{"formula": "InScTe", "sg": "P4/nmm, no. 129", "xc": "r2SCAN", "unit-cell volume (Z = 2) [Å³]": 185.8}